First-principles data

1. Co<sub>2</sub>SbSe (10-11) surface (P-6m2, No. 187), another cut of the same face: r2SCAN+rVV10 γ<sub>surf</sub> 1.1 J/m2
2. AgPt<sub>4</sub>La (F-43m, No. 216): HSE06 near-Fermi-level density of states (DOS, window half-width ≈ 0.2 eV) 0.565 states/eV per atom
3. MnZnMgO4 (Imma, no. 74): r2SCAN+U shifted to the HSE06 gap static index of refraction (electronic only) 2.14, ε<sub>∞</sub> 4.58, n(589 nm) 2.23, Δn (long-wavelength limit) 0.115, birefringence (λ = 589 nm) 0.125, Abbe number 17
4. cadmium telluride (CdTe), +4.5% shear, axes [001] and [110]: optB88-vdW calculated band-gap energy 0.4 eV [expt.: unstrained CdTe (F-43m): band gap 1.56 eV (bulk)]
5. magnesium dititanate (MgTi<sub>2</sub>O<sub>5</sub>) (P2<sub>1</sub>, No. 4): r2SCAN distance to the convex hull 0.0 meV/atom, E<sub>coh</sub> 6.43 eV atom⁻¹, ρ<sub>calc</sub> 3.66 g/cm3 [expt.: MgTi2O5 (Cmcm): density 3.58 g/cm³]
6. Ca<sub>2</sub>Rb<sub>2</sub>Si<sub>3</sub>O<sub>9</sub> (Pc, No. 7): r2SCAN shifted to the HSE06 gap static index of refraction (electronic only) 1.57, ε<sub>∞</sub> 2.47, n(589 nm) 1.58, Δn (long-wavelength limit) 0.005, birefringence (λ = 589 nm) 0.005, Abbe number 65
7. huntite-type yttrium chromium borate: r2SCAN+U Curie temperature 21 K, magnetic ordering temperature in the mean-field approximation 25 K, Weiss constant θ 25 K, magnon bandwidth 7.5 meV, magnon stiffness constant D 18 meV Å², exchange stiffness constant A<sub>ex</sub> 0.34 pJ/m
8. Cr<sub>3</sub>Ta<sub>4</sub>C<sub>7</sub> (R3, No. 146), parallel spins: LDA near-Fermi-level density of states (DOS, window half-width ≈ 0.4 eV) 0.449 states/eV per atom, maximum local spin moment 0.001 μ_B